DFT results

[EAM (force field)] monoclinic Ti3Cu7 (C2/m, monoclinic): volume of the unit cell (Z = 2) = 278.5 Å³, volume per atom = 13.92 Å³